{"compound": "(011̄2) Y₈Si₃AsTe₄ surface", "space_group": "No. 166", "system": "terminated by 2 Y over Si₂Te₂", "method": "r²SCAN+rVV10", "electron work function [eV]": 3.71}
{"compound": "ZnTiSiO5", "space_group": "Cc", "method": "DFT-r2SCAN", "density-of-states mass of conduction electrons [m₀]": 2.5, "electron effective density of states (Nc) at room temperature [per cm³]": 9.6e+19, "spacing of the two lowest CBs [eV]": 0.17, "m_h* [m₀]": 3.8, "hole DOS effective mass [m₀]": 6.5, "valence-band effective DOS at room temperature [per cm³]": 4.1e+20}
{"compound": "SiGe (110) on a CuAlSe₂ (110) substrate", "method": "r²SCAN+rVV10", "reversible work per unit area to separate the interface into two free surfaces [J/m²]": 1.74, "shortest interatomic distance across the interface [angstrom]": 2.31}
{"compound": "Sc₄Rh₇Ge₆", "space_group": "No. 229", "method": "DFT-r2SCAN", "λ_ep": 0.31, "relative contribution of the three lowest phonon branches to λ [%]": 7, "superconducting transition temperature [K]": 0.00, "anisotropic T_c [K]": 0.00, "γ (with electron-phonon mass enhancement) [mJ/(K² mol of formula units)]": 25, "N(E_F) for both spins [per eV per atom]": 0.48}
{"compound": "ThRuAl", "space_group": "No. 62", "method": "DFT-r2SCAN", "Fermi-level density of states g(E_F) in the presence of SOC [per eV per atom]": 0.52}
{"compound": "MgCoIrSn", "space_group": "F-43m", "method": "DFT-r2SCAN", "size of the spin moment per cobalt atom with spin-orbit interaction included [Bohr magnetons]": 1.45}
{"compound": "VMnSi", "space_group": "P-62m", "method": "DFT-r2SCAN", "intraband plasma frequency [eV]": 1.71, "square root of the mean-square Fermi velocity [×10⁵ m/s]": 1.44, "ρ_0λ product [×10⁻¹⁶ Ω m²]": 26.9, "lowest plasma frequency ω_p [eV]": 1.47, "largest principal value of ω_p [eV]": 2.11, "figure of merit ρλ along the optimal transport axis [×10⁻¹⁶ Ω m²]": 20.3}
{"compound": "Hf4MoPd3", "space_group": "P4/mmm", "method": "DFT-r2SCAN", "wavelength at the reflectance minimum [nm]": 440, "reflectance at the dip [%]": 34}
{"compound": "Sr3P14", "space_group": "P21/c", "system": "at 300 K", "method": "DFT-r2SCAN", "frequency at which the normalised accumulated lattice thermal conductivity for 100 nm crystallites reaches 50% [1/cm]": 44, "frequency at which the normalised accumulated lattice thermal conductivity for 100 nm crystallites reaches 90% [1/cm]": 102}
{"compound": "InI", "space_group": "Cmcm", "system": "electrons", "method": "HSE06 with spin–orbit coupling", "S (300 K, doping 1e+18 cm⁻³) [μV K⁻¹]": -368, "S (300 K, doping 1e+19 cm⁻³) [μV K⁻¹]": -182, "S (300 K, doping 1e+20 cm⁻³) [μV K⁻¹]": -55}
{"compound": "KAuZrS₃", "space_group": "No. 11", "method": "r²SCAN with spin–orbit coupling", "SOC-induced valence-band spin splitting [meV]": 0.00, "valence-band spin-splitting coefficient α [eV Å]": 0.00, "spin-orbit-induced spin splitting in the conduction band [meV]": 0.00, "conduction-band spin-splitting coefficient α [eV Å]": 0.00}
{"compound": "NbZn₃Ga₃", "space_group": "No. 166", "method": "DFT-r2SCAN", "ρλ figure of merit along the worst transport axis [×10⁻¹⁶ Ω m²]": 20.2}